DFT results

When P4mm PbTiO3(100) on R-3m Sr3V2O8(0001) is calculated with r²SCAN+rVV10, the separation work is 1.21 J m-2, the shortest film–substrate distance is 1.99 Å and the interface dipole (ID) is 2.25 eV.
When the rubidium cadmium zinc fluoride Rb2CdZnF6 [Fm-3m] is calculated with MS2, the average electron effective mass is 0.43 m0.
We ran r²SCAN on ScAu3 intermetallic [I4/mmm] and found that its unscreened intraband plasma energy is 5.29 eV, its lowest principal unscreened plasma frequency is 4.60 eV, its lowest plasmon frequency is 10.77 eV, its Q_LSP (−ε′/ε″) at 633 nm is 0.20, its solar-weighted absorptance of an optically thick sample is 41 % and its light transmittance τ_v of a 10 nm layer is 39 %.
When the scandium indium oxide Sc4In2O9 [P-3c1] (wavelength: 213, thickness: 1200, diameter: 40, bias: 3, gap: HSE06, bands: semilocal) is calculated with AMSET (on r²SCAN's bands), the electron mobility (μ_e) in the PD is 166.9 cm²/(V s) and the mobility μ_p of holes in the photodiode material is 6.0 cm²/(V s).
We ran r²SCAN+U shifted to the HSE06 gap on the nickel manganese tin oxide NiMn2SnO6 [P1] and found that its computed energy difference ΔE (absorption onset minus band gap) is 0.01 eV, its photon energy hν at the 10 per micron onset of direct absorption is 2.49 eV, its direct optical absorption coefficient α at λ = 589 nm is 7.1 per μm and its maximum theoretical PV efficiency for a 0.5-micrometer-thick absorber (direct absorption only) is 26.4 %.
We ran HSE06+SOC on scandium(III) selenide (Sc2Se3) [R-3] and found that its undoped conductivity σ divided by scattering time τ at 900 K is 0.00037 ×10¹⁸ per Ω m s.
We ran r²SCAN on BaSiH6 [Fm-3m] (remark: doubtful) and found that its hole eff. mass (directional harmonic avg.) is 0.744 m0.
When the calcium iron rhodium oxide Ca3FeRhO6 [R-3c] is calculated with r²SCAN+U, the E above hull is 10 meV atom⁻¹ and the mass per unit volume is 4.79 g cm⁻³.
We ran r²SCAN+rVV10 on Cd3Te2S [P3m1] and found that its ∂P_a/∂T at constant strain at 300 K is 0.61 MPa/K, its ∂P_b/∂T at constant strain at 300 K is 0.61 MPa/K and its thermal pressure coefficient along the c axis at 300 K is 0.47 MPa/K.
When Y3Co2In intermetallic [P4/mmm] is calculated with r²SCAN, the imaginary part of the interband dielectric function at 3 eV is 18 and the imaginary part of the interband dielectric function at 5 eV is 7.5.
We ran HSE on the uranium hafnium selenide UHfSe4 [C2/m] and found that its computed band-gap energy is 1.59 eV.
We ran r²SCAN+rVV10 with HSE06 band edges on C2/c YNbO4(22-1) on Fm-3m CaF2(111) and found that its barrier height for holes going from YNbO4 to CaF2 is 1.56 eV and its barrier height for electrons going from CaF2 to YNbO4 is -2.75 eV.
When LuO4N [Aem2] is calculated with r²SCAN+rVV10, the computed derivative of the smallest direct gap with respect to ln V is 0.78 eV and the bulk modulus (K) is 34.5 GPa.
We ran r²SCAN on PbGeP2O8 [C2/m] and found that its electron effective mass along b is 0.49 m0, its electron effective mass at 17° from the normal to the ab plane is 0.54 m0 and its effective mass of electrons at an angle of 17° to the crystallographic a axis is 0.97 m0.
When Y8GeSe4S3 [R-3m] is calculated with r²SCAN, the Se 4p-band center vs. E_F (occupied states) is -4.94 eV, the S 3p orbital occupancy per atom is 4.6 and the S 3p-band center vs. E_F (occupied states) is -5.60 eV.
We ran r²SCAN on YOF [Pbca] (at 600 K) and found that its a-axis phonon thermal conductivity κ_ph is 3.1 W/m-K, its lattice thermal conductivity κ_l in the b direction is 2.5 W/m-K and its κ_ph ∥ c is 2.7 W/m-K.
We ran r²SCAN with HSE06's shift on non-crystalline Ag12Ge14Te55Se19 (remark: a learned potential made the glass) and found that its RI at 1550 nm is 4.348.
We ran r²SCAN on a-Fe62Co19B19 (remark: a learned potential made the glass) and found that its specific heat capacity in the harmonic approximation at 100 K is 0.232 kJ/(kg K), its specific heat capacity in the harmonic approximation at 150 K is 0.330 kJ/(kg K), its specific heat capacity in the harmonic approximation at 200 K is 0.389 kJ/(kg K), its specific heat capacity in the harmonic approximation at 250 K is 0.425 kJ/(kg K), its specific heat capacity in the harmonic approximation at 300 K is 0.449 kJ/(kg K) and its specific heat capacity in the harmonic approximation at 400 K is 0.477 kJ/(kg K).
When the scandium magnesium nitride Sc3MgN [Cm] is calculated with r²SCAN, the number of electrons per f.u. not assigned to any atom is 0.33.
We ran HSE06+SOC on electrons as charge carriers in rock-salt scandium antimonide [Fm-3m] and found that its maximum power factor per unit relaxation time (PF/τ) at 300 K is 0.87 ×10¹⁰ W/(m K² s), its maximum power factor per unit relaxation time (PF/τ) at 600 K is 3.5 ×10¹⁰ W/(m K² s) and its maximum power factor per unit relaxation time (PF/τ) at 900 K is 7.7 ×10¹⁰ W/(m K² s).
When Rb2GeI2Cl2 [I4/mmm] is calculated with r²SCAN+rVV10 shifted to the HSE06 gap, the computed energy difference ΔE (absorption onset minus band gap) is 0.00 eV, the photon energy hν at the 10 per micron onset of direct absorption is 2.93 eV, the direct optical absorption coefficient α at λ = 589 nm is 2.3 per μm and the maximum theoretical PV efficiency for a 0.5-micrometer-thick absorber (direct absorption only) is 20.8 %.
When the bismuth tin telluride Bi2Sn3Te6 [R-3m] is calculated with r²SCAN+rVV10 (remark: without LO-TO splitting), the highest Γ-point phonon frequency is 140 cm⁻¹.
When hillite (Ca2Zn(PO4)2·2H2O) is calculated with r²SCAN+rVV10, the E_f is -2.32 eV atom⁻¹.
We ran r²SCAN on luzonite-type In0.25Ga0.75N (T = 300 K) and found that its cubic force at classical thermal amplitudes (% of harmonic) is 14, its percent 4-phonon contribution to τ⁻¹ of heat-carrying phonons is 5 and its coherence contribution to lattice thermal conductivity in percent is 0.00.